First-principles data

## wurtzite HgSe (P63mc)
DFT-PBEsol results
volume of the unit cell: 116.2 Å³
number of atoms in the cell: 4